[r2SCAN] tetragonal CrMn2Rh (P4/mmm): logarithmic volume derivative of the magnetic moment = 0.58, bulk modulus B = 134 GPa
[r2SCAN+rVV10] monoclinic BaNiCu (P21/m): logarithmic volume derivative of the magnetic moment = -0.18, bulk modulus B = 20.8 GPa
[r2SCAN] cubic FePd6Bi (Fm-3m): logarithmic volume derivative of the magnetic moment = 0.15, bulk modulus B = 162 GPa
[r2SCAN] hexagonal La8S (P-62m): logarithmic volume derivative of the magnetic moment = 2.55, bulk modulus B = 29.1 GPa
[r2SCAN] hexagonal CrNi5 (P-62m): logarithmic volume derivative of the magnetic moment = 0.90, bulk modulus B = 201 GPa
[r2SCAN] NbCrP (Pnma): logarithmic volume derivative of the magnetic moment = 2.05, bulk modulus B = 211 GPa
[r2SCAN] tetragonal Zr5Ni2Al (I4/mmm): logarithmic volume derivative of the magnetic moment = 2.87, bulk modulus B = 113 GPa
[r2SCAN] cubic Zr4Fe7Si6 (Im-3m): logarithmic volume derivative of the magnetic moment = 1.84, bulk modulus B = 140 GPa
[r2SCAN] PuNi3-type ThFe3 (R-3m): logarithmic volume derivative of the magnetic moment = 0.90, bulk modulus B = 107 GPa
[r2SCAN] monoclinic Y2ZnGa2 (C2/m): logarithmic volume derivative of the magnetic moment = 0.13, bulk modulus B = 77.1 GPa
[r2SCAN] cubic CuNiMn4Se8 (F-43m): logarithmic volume derivative of the magnetic moment = 0.81, bulk modulus B = 69.5 GPa
[r2SCAN] TiFeZn (I4mm): logarithmic volume derivative of the magnetic moment = 1.61, bulk modulus B = 116 GPa
[r2SCAN] orthorhombic La2AgSi (Amm2): logarithmic volume derivative of the magnetic moment = -0.09, bulk modulus B = 57.2 GPa
[r2SCAN] orthorhombic Sc6Co5Pt (Cmmm): logarithmic volume derivative of the magnetic moment = 1.80, bulk modulus B = 108 GPa
[r2SCAN+rVV10] monoclinic Ba3InP (C2/m): logarithmic volume derivative of the magnetic moment = 0.97, bulk modulus B = 14.5 GPa
[r2SCAN] monoclinic cerium disulfide (P21/c): logarithmic volume derivative of the magnetic moment = 0.12, bulk modulus B = 71.1 GPa